r2SCAN gives Mn2FeIr in I-4m2 a DOS(EF) (with SOC) of 0.43 per eV per atom and a cohesive energy with SOC of 4.61 eV atom⁻¹.